{"formula": "La3In", "sg": "P63/mmc", "xc": "r2SCAN", "remark": "metallic, and in good metals electrons carry most of the heat", "bulk over shear modulus": 2.23, "longitudinal sound speed [km/s]": 2.99, "transverse sound speed [km/s]": 1.58, "mean sound speed [km/s]": 1.77, "Debye temperature [K]": 164, "minimum lattice thermal conductivity [W/(m K)]": 0.33}
{"formula": "Mo3Sc2Si4", "sg": "Pnma", "xc": "r2SCAN", "remark": "metallic, and in good metals electrons carry most of the heat", "bulk over shear modulus": 1.62, "longitudinal sound speed [km/s]": 7.47, "transverse sound speed [km/s]": 4.35, "mean sound speed [km/s]": 4.83, "Debye temperature [K]": 576, "minimum lattice thermal conductivity [W/(m K)]": 1.4}
{"formula": "ErW(CN)8·4H2O", "sg": "P4/nmm", "xc": "r2SCAN+rVV10", "bulk over shear modulus": 2.28, "longitudinal sound speed [km/s]": 4.90, "transverse sound speed [km/s]": 2.58, "mean sound speed [km/s]": 2.88, "Debye temperature [K]": 358, "minimum lattice thermal conductivity [W/(m K)]": 0.97}
{"formula": "Ga2VTi", "sg": "P4/mmm", "xc": "r2SCAN", "remark": "metallic, and in good metals electrons carry most of the heat", "bulk over shear modulus": 1.58, "longitudinal sound speed [km/s]": 5.81, "transverse sound speed [km/s]": 3.41, "mean sound speed [km/s]": 3.78, "Debye temperature [K]": 458, "minimum lattice thermal conductivity [W/(m K)]": 1.2}
{"formula": "Zr4BS3", "sg": "Cmmm", "xc": "r2SCAN", "remark": "metallic, and in good metals electrons carry most of the heat", "bulk over shear modulus": 1.85, "longitudinal sound speed [km/s]": 6.33, "transverse sound speed [km/s]": 3.55, "mean sound speed [km/s]": 3.95, "Debye temperature [K]": 453, "minimum lattice thermal conductivity [W/(m K)]": 1.1}
{"formula": "TiPt12Sn3", "sg": "P4/mmm", "xc": "r2SCAN", "remark": "metallic, and in good metals electrons carry most of the heat", "bulk over shear modulus": 3.21, "longitudinal sound speed [km/s]": 4.26, "transverse sound speed [km/s]": 2.00, "mean sound speed [km/s]": 2.25, "Debye temperature [K]": 266, "minimum lattice thermal conductivity [W/(m K)]": 0.72}
{"formula": "Pd3Ag5", "sg": "Cmmm", "xc": "r2SCAN", "remark": "metallic, and in good metals electrons carry most of the heat", "bulk over shear modulus": 3.44, "longitudinal sound speed [km/s]": 4.06, "transverse sound speed [km/s]": 1.86, "mean sound speed [km/s]": 2.09, "Debye temperature [K]": 246, "minimum lattice thermal conductivity [W/(m K)]": 0.67}
{"formula": "Bi3Nd5", "sg": "P63/mcm", "xc": "r2SCAN+rVV10", "remark": "metallic, and in good metals electrons carry most of the heat", "bulk over shear modulus": 1.88, "longitudinal sound speed [km/s]": 3.43, "transverse sound speed [km/s]": 1.92, "mean sound speed [km/s]": 2.13, "Debye temperature [K]": 201, "minimum lattice thermal conductivity [W/(m K)]": 0.40}